Computed values

| crystal | symmetry | functional | result |
|---|---|---|---|
| CaCoP2O7 | P-1 | r²SCAN+U | unit cell volume 251.7 Å³; number of formula units Z 2 |
| ZnFe | P4/mmm, No. 123 | r²SCAN | unit cell volume (2 atoms) 24.98 Å³; volume per atom 12.49 Å³ |
| Au$_{2}$LiNaF$_{8}$ | C2/m, No. 12 | SevenNet-0 (machine-learned potential) | unit cell volume 362.6 Å³; number of formula units Z 2 |
| rhombohedral LaCrO3 | - | r²SCAN+U | unit cell volume (hexagonal axes, Z = 6) 352.8 Å³; volume per atom 11.76 Å³ |
| GaV$_{2}$C | R3m, No. 160 | HSE06 | unit cell volume (hexagonal axes, Z = 3) 138.7 Å³; volume per atom 11.56 Å³ |
| Cd$_{2}$Eu | Imma, No. 74 | PBEsol | unit cell volume (12 atoms) 299.3 Å³ |
| Sn$_{4}$GePb$_{7}$ | Cm, No. 8 | PBEsol | unit cell volume 898.1 Å³; number of formula units Z 2; volume per atom 37.42 Å³ |
| half-Heusler IrTiSb | F$\bar{4}$3m, No. 216 | PET-OMAD-S (machine-learned potential) | unit cell volume (12 atoms) 229.1 Å³ |
| Zr$_{3}$Sc$_{4}$O$_{12}$ | P$\bar{1}$, No. 2 | r²SCAN | unit cell volume (19 atoms) 223.1 Å³; volume per atom 11.74 Å³ |
| SnSiGe$_{4}$N$_{8}$ | Pm, No. 6 | PET-OMAD-S+D3(BJ) (machine-learned potential) | unit cell volume 172.2 Å³; number of atoms in the cell 14 |
| FeCo$_{16}$Ge$_{7}$O$_{32}$ | P$\bar{4}$3m, No. 215 | r²SCAN | unit cell volume (56 atoms) 572.3 Å³; volume per atom 10.22 Å³ |
| NbTaSrLi$_{2}$Se$_{7}$ | Cmmm, No. 65 | MACE-MPA-0 (machine-learned potential) | unit cell volume (Z = 4) 1115 Å³; volume per atom 23.24 Å³ |
| Ga$_{2}$Pt$_{9}$Ti | P4/mmm, No. 123 | r²SCAN | unit cell volume 179.6 Å³; number of atoms in the cell 12 |
| Rb3PdP | Cmcm | r²SCAN+rVV10 | unit cell volume (Z = 4) 723.6 Å³ |
| Cs2FeAuF6 | Fm-3m | r²SCAN | unit cell volume (Z = 4) 704.0 Å³ |
| Ni$_{4}$Na$_{3}$Se$_{8}$ | R$\bar{3}$m, No. 166 | r²SCAN+rVV10 | unit cell volume (hexagonal axes) 909.5 Å³; number of atoms in the cell 45 |